HSE06 hybrid DFT gives a (001)-oriented surface of Nb [Cccm] (7.2 Å thick film) (remark: doubtful: it includes the strain energy of another functional's geometry) a surface energy of 2.28 J/m². In the lab, Nb (Im-3m) shows a mean surface energy of 2.21 J/m² (at melting point, in vacuum, zero creep).
r2SCAN meta-GGA gives HfPt₅Zn₄ [P4/mmm] a plasma frequency of 5.76 eV, a rms Fermi velocity of 6.94 ×10⁵ m/s, a resistivity times mean free path of 11.1 ×10⁻¹⁶ Ω m², a lowest plasma frequency of 5.02 eV, a highest plasma frequency of 6.10 eV and a resistivity times mean free path along best axis of 9.20 ×10⁻¹⁶ Ω m².
r2SCAN+SOC predicts that La₄O₄SSe₂ [Amm2] has a undoped conductivity over relaxation time (900 K) of 8.7e-05 ×10¹⁸ per Ω m s.
r2SCAN meta-GGA gives CoSc₃Zn₂ [P4/mmm] a formation energy of -0.41 eV per atom.